- CoRuAs₄ (P2/m, no. 10): DFT-r2SCAN logarithmic derivative of the magnetic moment with respect to volume 9.41, B 146 GPa